We ran r2SCAN meta-GGA on Tc2Mo2NbTaTi [Pnma] and found that its cell volume is 442.7 Å³ and its number of formula units Z is 4. We ran r2SCAN meta-GGA on V2Zr4C3 [P31m] and found that its conventional cell volume is 134.8 Å³ and its number of atoms in the cell is 9. We ran GGA-PBEsol on Ga2NiIr2Ti3Si [Amm2] and found that its volume of the conventional unit cell is 253.1 Å³, its number of atoms in the cell is 18 and its volume per atom is 14.06 Å³. When Al2GaInP4 [Cm] is calculated with GGA-PBEsol, the unit cell volume (16 atoms) is 344.0 Å³ and the volume per atom is 21.50 Å³. When AlCdZnAgS4 [I-4] is calculated with DFT-LDA, the cell volume V is 328.6 Å³ and the number of atoms in the cell is 16. When Pd4Te [P-42_1c] is calculated with rev-vdW-DF2, the volume of the conventional unit cell is 171.5 Å³, the number of atoms in the cell is 10 and the volume per atom is 17.15 Å³. We ran r2SCAN+rVV10 on NbTl3S4 [I-43m] and found that its cell volume is 445.4 Å³, its number of formula units Z is 2 and its volume per atom is 27.84 Å³. We ran r2SCAN meta-GGA on Sn2Ge5Si [R3m] and found that its unit cell volume (hexagonal axes, 24 atoms) is 610.1 Å³ and its volume per atom is 25.42 Å³. When BeLiN [P2_1/c] is calculated with HSE06 hybrid DFT, the unit-cell volume (Z = 4) is 100.1 Å³. We ran PET-OMAD-S (machine-learned potential) on InAuNa2P2 [P-4m2] and found that its volume of the conventional unit cell is 126.2 Å³, its number of atoms in the cell is 6 and its volume per atom is 21.04 Å³. When Pt3Co7 [C2/m] is calculated with MEAM (force field), the cell volume V is 255.2 Å³ and the number of formula units Z is 2. When Sr2SbAsH2 [Pm] is calculated with GGA-PBEsol, the cell volume is 139.5 Å³ and the number of atoms in the cell is 6.